Calculated properties

Ru$_3$O$_4$ (space group C2/m) by r2SCAN meta-GGA → unit cell volume (14 atoms) 151.2 Å³